Calculated properties

Compound  Space group  Functional  Result
Mg4Sn5  I4/mmm  r2SCAN  cell volume V (Z = 2) 440.8 Å³
YScPt2  Pmmn  r2SCAN  cell volume V (Z = 2) 163.4 Å³; volume per atom 20.42 Å³